First-principles data

- CdPd₅Zn₂ in #131: TM (remark: doubtful: it includes the strain energy of another functional's geometry) energy relative to the ordered I4/mmm structure -28.46 meV per atom